yttrium scandium indium nitride Y2ScInN4 in R-3m by PBE => mean electron mass 0.40 electron masses
Li2NiZrO4 in C2/m, -0.8% uniaxial strain along [010] by PBE (remark: doubtful) => mean electron mass 2.49 electron masses
rubidium lanthanum sulfide RbLaS2 in R-3m, in the unit cell of KLaS2 by PBEsol => mean electron mass 0.60 electron masses
hexagonal lanthanum oxysulfide, +2.4% (0001) biaxial strain by PBE => mean electron mass 1.09 electron masses
magnesium zinc selenide MgZnSe2 in P3m1, +2% (0001) biaxial strain by LDA => mean electron mass 0.11 electron masses
MoSeTe in R3m by PBE+D3(BJ) => mean electron mass 0.50 electron masses
magnesium hafnium tin oxide Mg2HfSnO6 in P4/mmm by PBEsol => mean electron mass 0.25 electron masses
antifluorite potassium telluride by PBEsol+D3 => mean electron mass 0.28 electron masses
potassium magnesium zinc phosphide K2MgZnP2 in Pmmn by r2SCAN => mean electron mass 0.22 electron masses
rhombohedral ZnIn2S4 in R3m by r2SCAN => mean electron mass 0.18 electron masses
rock-salt potassium hydride, in the unit cell of RbH by PBE => mean electron mass 0.54 electron masses
zinc-blende GaP in F-43m, +1.2% biaxial strain in the (001) plane by revPBE => mean electron mass 0.32 electron masses [measured: unstrained GaP (F-43m): electron mass = 0.35 m_e (298 K)]
Se3Cl2 in P21/c by SCAN => mean electron mass 0.90 electron masses
B2PSb in P-4m2, pressurized to 2 GPa by rSCAN => mean electron mass 0.31 electron masses
Ruddlesden-Popper strontium orthotitanate in I4/mmm by PBE (remark: doubtful) => mean electron mass 0.61 electron masses
TlHF2 in I4/mcm by r2SCAN => mean electron mass 0.48 electron masses
LiZn2BO4 in Pc by r2SCAN => mean electron mass 0.42 electron masses
InSCl in Pmmn by r2SCAN+rVV10 => mean electron mass 0.39 electron masses
B2NP in P3m1 by LDA (remark: doubtful: the gap is so narrow that the bands may be inverted) => mean electron mass 0.40 electron masses
AlSb (aluminum antimonide) in F-43m, +5.4% shear deformation between [001] and [110] by PBEsol (remark: doubtful) => mean electron mass 0.16 electron masses [measured: unstrained AlSb (F-43m): electron mass = 0.3 m_e (mean value)]
CsO (cesium peroxide) in P63/mmc by PBE => mean electron mass 1.39 electron masses
TiSnSi2O8 in P-4m2 by LDA => mean electron mass 1.01 electron masses
PbHCl in P4/nmm by GLLB-SC (remark: doubtful) => mean electron mass 0.34 electron masses
Cd3In2Te5Cl2 in Pmma by r2SCAN+rVV10 => mean electron mass 0.18 electron masses
cubic perovskite AlBiO3 in Pm-3m, pressurized to 5 GPa by PBE => mean electron mass 0.20 electron masses
beta-potassium bismuth sulfide by PBEsol => mean electron mass 0.24 electron masses
Rb2Te in Fm-3m, on the lattice of Rb2Se by r2SCAN+D4 => mean electron mass 0.31 electron masses
SrGaSiH in P3m1, +1% (0001) biaxial strain by PBE+D3(BJ) (remark: doubtful: the gap is so narrow that the bands may be inverted) => mean electron mass 0.27 electron masses
gallium aluminum nitride GaAlN2 in R3m, pressurized to 1.5 GPa by PBEsol+SOC => mean electron mass 0.23 electron masses
scandium gallium nitride ScGaN2 in R-3m, pressurized to 16 GPa by PBEsol => mean electron mass 0.46 electron masses
NiAs-type barium oxide in P63/mmc by r2SCAN => mean electron mass 0.58 electron masses [measured: BaO (phase not stated): electron mass = 0.86 m_e (500 to 700 K, polaron, Hall mobility)]
barium hafnium tin oxide Ba3Hf2SnO9 in P4/mmm by PBE => mean electron mass 0.43 electron masses